dolomite CaMg(CO3)2 (R-3) by HSE -> unit cell volume (hexagonal axes, Z = 3) 322.2 Å³
TiW2MoSi8 (#65) by SCAN -> conventional cell volume (24 atoms) 323.0 Å³
Li2In2GeS6 (#9) by PBE+D3 -> volume of the unit cell 966.7 Å³, number of formula units Z 4, volume per atom 21.97 Å³
HfOsAs (#189) by r²SCAN -> conventional cell volume (9 atoms) 146.2 Å³